First-principles data

| crystal | symmetry | theory | remark | result |
|---|---|---|---|---|
| FeRuSrO6 | P-31m, No. 162 | r2SCAN | not the ground state | unit-cell volume 234.7 Å³; number of atoms in the cell 18 |
| V9S16 | C2/m, No. 12 | r2SCAN | - | unit-cell volume (50 atoms) 1116 Å³ |
| CdMg5Se6 | Cm, No. 8 | HSE06 | - | unit-cell volume (Z = 2) 642.9 Å³; volume per atom 26.79 Å³ |
| Pt3Hf5 | P63/mcm, No. 193 | r2SCAN | - | unit-cell volume 308.5 Å³; number of atoms in the cell 16; volume per atom 19.28 Å³ |
| Nb3SnC2Ge2 | P3m1, No. 156 | PET-OMAD-S (machine-learned potential) | - | unit-cell volume 138.9 Å³; number of atoms in the cell 8; volume per atom 17.37 Å³ |
| BeSiCO | Amm2, No. 38 | MACE-MPA-0 (machine-learned potential) | - | unit-cell volume 299.5 Å³; number of formula units Z 8 |
| GaNO4 | P3221, No. 154 | PBE | - | unit-cell volume (18 atoms) 190.6 Å³ |
| kesterite copper cadmium germanium selenide | - | PBEsol+D3 | - | unit-cell volume 353.4 Å³; number of atoms in the cell 16 |
| Ti2HfSiO8 | Pmmm, No. 47 | SevenNet-0 (machine-learned potential) | - | unit-cell volume (Z = 1) 127.7 Å³ |
| GdCl2 | P63/mmc | r2SCAN+rVV10 | - | unit-cell volume 156.1 Å³; number of atoms in the cell 6 |
| PtNbGe | Pnma, No. 62 | r2SCAN | - | unit-cell volume (Z = 4) 192.4 Å³ |
| PtZn2Ga | Fm-3m | r2SCAN | - | unit-cell volume (Z = 4) 235.2 Å³ |
| Eu3GeS4Br2 | P31m | r2SCAN+rVV10 | - | unit-cell volume (10 atoms) 287.7 Å³ |
| dicobalt silicide | Pnma, No. 62 | r2SCAN0 | - | unit-cell volume (Z = 4) 134.0 Å³ |
| GeSi4 | I41/amd, No. 141 | LDA | - | unit-cell volume 404.4 Å³; number of formula units Z 4 |
| InLi3P2 | I-42d, No. 122 | r2SCAN | - | unit-cell volume (24 atoms) 433.0 Å³ |
| Pd4GeSn | P-6m2, No. 187 | PBE | - | unit-cell volume 99.80 Å³; number of atoms in the cell 6 |
| TiCr2O5 | C2/c, No. 15 | r2SCAN+U | - | unit-cell volume 326.4 Å³; number of formula units Z 4 |
| orthorhombic magnesium silicon nitride | - | PET-OMAD-S (machine-learned potential) | - | unit-cell volume 170.8 Å³; number of formula units Z 4 |
| Al4PAs3 | I-42m | WC | - | unit-cell volume (16 atoms) 356.7 Å³ |
| MoCuAl | Fmmm | r2SCAN | - | unit-cell volume 339.3 Å³; number of formula units Z 8 |
| Sc8PTe3Se3 | R-3m, No. 166 | r2SCAN | - | unit-cell volume (hexagonal axes) 1061 Å³; number of atoms in the cell 45; volume per atom 23.57 Å³ |
| Ba2Si3O8 | P21/c | r2SCAN | - | unit-cell volume 822.6 Å³; number of atoms in the cell 52 |
| Ba2SeS | P4/mmm, No. 123 | PET-OMat-S (machine-learned potential) | - | unit-cell volume 142.2 Å³; number of formula units Z 1 |
| palladium tetrafluoride | Fdd2, No. 43 | rev-vdW-DF2 | - | unit-cell volume (Z = 8) 498.4 Å³ |
| Ta4ON | I-4m2, No. 119 | PBEsol | - | unit-cell volume (Z = 2) 155.8 Å³ |
| YIr3B2 | P6/mmm | r2SCAN | - | unit-cell volume (6 atoms) 80.16 Å³; volume per atom 13.36 Å³ |
| AuZn2SbO6 | P42/mmc, No. 131 | r2SCAN+rVV10 | - | unit-cell volume 253.6 Å³; number of atoms in the cell 20 |
| AuLi2P | P63/mmc, No. 194 | r2SCAN | - | unit-cell volume 122.2 Å³; number of atoms in the cell 8 |
| chalcopyrite AgGaSe2 | I-42d | PBEsol | - | unit-cell volume 388.6 Å³; number of formula units Z 4 |
| BiGa2In3Ba5 | P-6m2, No. 187 | r2SCAN | - | unit-cell volume (Z = 1) 378.8 Å³ |
| Al4Pd3Ag3La2 | Amm2, No. 38 | PBE | - | unit-cell volume (Z = 2) 470.5 Å³ |